Calculated properties

We ran MS-PBEl on B2 NiAl (Pm-3m) and found that its conventional cell volume (2 atoms) is 23.72 Å³.
We ran DFT (r2SCAN) on hexagonal Ti₄GeN₃ (P6₃/mmc, hexagonal) and found that its volume of the conventional unit cell is 177.4 Å³ and its number of atoms in the cell is 16.
When triclinic S₂O₃Cl₄ (P1̄, triclinic) is calculated with r2SCAN+D4, the unit cell volume (Z = 2) is 375.5 Å³ and the volume per atom is 20.86 Å³.
We ran r2SCAN+rVV10+SOC on trigonal PtMoHfS₆ (P3m1, trigonal) and found that its unit cell volume is 177.7 Å³ and its number of atoms in the cell is 9.
We ran DFT-PBE on tetragonal Hf₄CN₂ (I4/mmm, tetragonal) and found that its unit cell volume is 191.0 Å³ and its number of formula units Z is 2.
When hexagonal AgPd (P6̄m2, hexagonal) is calculated with DFT (LDA), the volume of the conventional unit cell (2 atoms) is 30.09 Å³.
When monoclinic TiPbO₃ (P2₁/m, monoclinic) is calculated with PET-MAD-S 1.6 (machine-learned potential), the volume of the conventional unit cell (10 atoms) is 153.2 Å³.
We ran HSE06+D3 on C2H10N2OS3W (P21/c) and found that its unit cell volume (76 atoms) is 879.8 Å³.
We ran DFT (r2SCAN) on Sc8B8N3Cl (P-3m1) and found that its unit cell volume is 465.6 Å³ and its number of atoms in the cell is 40.
We ran PET-OMAD-S+D3(BJ) (machine-learned potential) on CdZnCl4 (C2/m) and found that its volume of the conventional unit cell is 258.8 Å³ and its number of atoms in the cell is 12.
When TaSi2 (Fm-3m) is calculated with DFT-PBEsol, the unit cell volume (Z = 4) is 214.7 Å³.
When BaCu2Sb2 (P4/nmm) is calculated with HISS, the unit-cell volume is 236.9 Å³ and the number of atoms in the cell is 10.